| compound | space group | case | theory | result |
|---|---|---|---|---|
| Hf2ZrBi | P21/m, no. 11 | - | r2SCAN | interband ε2 (0.5 eV) 41; interband ε2 (0.75 eV) 36; interband ε2 (1 eV) 28; interband ε2 (1.25 eV) 25; interband ε2 (1.5 eV) 23; interband ε2 (2 eV) 17 |
| Ba5Bi3F | I4/mcm, no. 140 | - | r2SCAN+rVV10 | vibrational free energy (50 K) 13 meV/atom; vibrational free energy (100 K) 3 meV/atom; vibrational free energy (200 K) -33 meV/atom; vibrational free energy (298 K) -81 meV/atom; vibrational free energy (600 K) -272 meV/atom; vibrational free energy (1000 K) -586 meV/atom |
| AgIn2Ga | P4/mmm, no. 123 | - | r2SCAN | bulk modulus 58 GPa |
| MoRu3 | P-6m2, no. 187 | neutral v_{Mo} | r2SCAN with the RPA's correction | energy of a vacancy of the least electronegative element with the RPA's correction 2.31 eV |